DFT-PBEsol run on Sr2Mg2Ag4Al3In (Cm) finished: formation energy = -0.3 eV/atom